Computed values

BiAlO₃ (R3m)
functional: r2SCAN
remark: without LO-TO splitting
highest zone-center phonon frequency: 663 cm⁻¹

PdF₄ (Fdd2)
functional: r2SCAN
formation energy: -1.4 eV per atom

TaNi5 (Cmmm)
functional: r2SCAN
bulk modulus: 234 GPa

Mn₂RuP₃ (Pnma)
functional: r2SCAN
net magnetic moment: 0.0 μB per atom

Mg₂SnO₄ (Pbam), T = 600 K
functional: r2SCAN
lattice thermal conductivity: 5.1 W/(m K)
isotopically pure lattice thermal conductivity: 5.1 W/(m K)
lattice thermal conductivity in 100 nm grains: 4.2 W/(m K)
lattice thermal diffusivity: 1.5 mm²/s
isochoric heat capacity: 3.45 MJ/(m³ K)
heat capacity weighted anharmonic linewidth percent of frequency: 4.5

film of neodymium monosulfide (100) on YZn(100)
functional: r2SCAN+rVV10
work of separation: 1.40 J/m²
shortest distance across: 2.54 Å
contact potential: -1.81 eV

Heusler Ru₂TiSn (Fm3̄m)
functional: PBE
formation energy: -0.6 eV per atom

FrSeF₆ (R3̄m)
functional: r2SCAN
mean Bader basin volume (Fr): 40.8 Å³
mean Bader basin volume (Se): 7.4 Å³
mean Bader basin volume (F): 17.2 Å³